Computed values

Within r²SCAN+rVV10, a film of CuAu(101) on Al-terminated V₂AlC(0001) (211 MAX structure) is found to have a work of separation (WoS) of 3.26 J/m2, an interfacial work of adhesion (bounded above by 2γ of the metal) of 2.81 J/m2, an equilibrium contact angle of 0 deg and a film–substrate separation of 2.04 Å.

skutterudite IrAs₃(100) on tetragonal LaCuOSe(100) was studied in r²SCAN+rVV10, where its work of interfacial separation equals 0.80 J/m2, its shortest nearest-neighbour distance across the interface equals 1.90 Å and its interfacial dipole energy equals 1.37 eV.